Calculated properties

With r2SCAN, we obtain for the (10-14) surface of PrPaC2 (R-3m) (remark: on (10−14), next to C, Pa and Pr) a r2SCAN E_act for surface dissociation of N2 (gas-phase initial state) of 0.40 eV and a r2SCAN dissociative adsorption energy of N2 (adjacent fragments) of -2.28 eV.